r²SCAN run on CuAl0.75Fe0.25S2 (No. 122), randomly mixed alloy finished: mean absolute spin magnetic moment within Fe atomic spheres = 3.45 μ_B